Sn27O52 (P2/m), gap: G0W0, wavelength: 589, thickness: 500
functional: r2SCAN with independent particles and G0W0's gap, where absorption reaches 1 per μm
remark: by direct transitions alone, 1.94 eV above the indirect gap
E(α = 1 μm⁻¹): 3.88 eV

MnPtTeO6 (P-31c), gap: HSE06, wavelength: 589, thickness: 200
functional: r2SCAN+U with independent particles and HSE06's gap, where absorption reaches 1 per μm
remark: by direct transitions alone, 0.05 eV above the indirect gap
E(α = 1 μm⁻¹): 3.53 eV

AlCr3RhO12 (R-3)
functional: r2SCAN+U with independent particles and r2SCAN+U's gap, where absorption reaches 1 per μm
E(α = 1 μm⁻¹): 1.25 eV